crystal  symmetry  method  result
KPtF6  R-3m  SevenNet-l3i5 (machine-learned potential)  cell volume V (hexagonal axes, 24 atoms) 377.2 Å³
O3RbTa  Amm2, No. 38  DFT (LDA)  unit cell volume 127.1 Å³; number of atoms in the cell 10
GeGaSbS  P3m1  rVV10  unit-cell volume 106.5 Å³; number of formula units Z 1
CTiV2  Cmcm, No. 63  DFT (PBEsol)  unit-cell volume (Z = 4) 179.4 Å³
GeInSb  R3m, No. 160  PET-OMat-S (machine-learned potential)  cell volume V (hexagonal axes) 265.5 Å³; number of formula units Z 3; volume per atom 29.50 Å³
Ta3W13  Amm2, No. 38  MACE-MPA-0 (machine-learned potential)  unit cell volume (32 atoms) 524.8 Å³
AlCuLiMg  Cm, No. 8  DFT (r2SCAN)  volume of the unit cell (24 atoms) 377.3 Å³
Sc2BiSe  R-3m  DFT (r2SCAN)  unit cell volume (hexagonal axes) 282.6 Å³; number of formula units Z 3
CaHfNi2  P4/mmm, No. 123  DFT (r2SCAN)  volume of the conventional unit cell (Z = 1) 71.41 Å³
PuNTe  P4/nmm  SevenNet-l3i5 (machine-learned potential)  cell volume V (Z = 2) 112.9 Å³
N4Ti3Zr  Cmmm, No. 65  DFT (r2SCAN)  unit cell volume 162.6 Å³; number of formula units Z 2; volume per atom 10.16 Å³
CrMgO7P2  P-1, No. 2  r2SCAN+U  volume of the unit cell (Z = 2) 242.9 Å³; volume per atom 11.04 Å³